With r2SCAN+D3(BJ), we obtain for the point defect Cd_{Se} (site 1 of 2) in β-selenium dioxide (substituted fraction x = 1/16) a mean distance between the dopant and its 3 nearest neighbours of 2.273 Å and a relative change in mean atomic volume of 3.476 %.